DFT results

r²SCAN run on Sc2In4O9 in P-3c1 finished: gap slope with pressure = 33.0 meV/GPa, theoretical gap slope with log volume = -5.91 eV, theoretical least direct gap slope with log volume = -5.98 eV, hydrostatic bulk modulus = 179 GPa
r²SCAN run on LaAgNb2O7 in I-4m2 finished: electron mass (in the ab plane) = 0.38 m_e
r2SCAN shifted to the HSE06 gap run on Tm4Si2O7S3 in I41/amd finished: refractive index at 589 nm (across c) = 2.22, refractive index at 589 nm (along c) = 2.23
r²SCAN run on Pd8GeBi2 in Immm finished: field gradient Vzz (Ge) = 9.12 ×10²¹ V/m², field gradient's asymmetry (Ge) = 0.22, quadrupole coupling size (Ge) = 43.2 MHz, highest NQR line (Ge) = 7.18 MHz, field gradient Vzz (Bi) = -22.5 ×10²¹ V/m², field gradient's asymmetry (Bi) = 0.36
r²SCAN run on Sc2FeAgC in P4/mmm finished: shear modulus = 67.8 GPa, Young's modulus = 171 GPa, Poisson ratio = 0.26, density = 5.61 g/cm³, hydrostatic bulk modulus = 117 GPa, universal anisotropy index = 0.76
r2SCAN+rVV10 run on Tl2YInCl6 in R3 finished: mean electron mass = 1.40 m_e
r²SCAN run on Sc2Pt2InGa3 in Cm finished: theoretical band gap = 0.00 eV
r²SCAN run on Zr2Mn2Sn in Cmmm finished: nearest neighbours (Mn–Mn) = 2.53 Å, nearest neighbours (Mn–Sn) = 2.83 Å, nearest neighbours (Zr–Mn) = 2.92 Å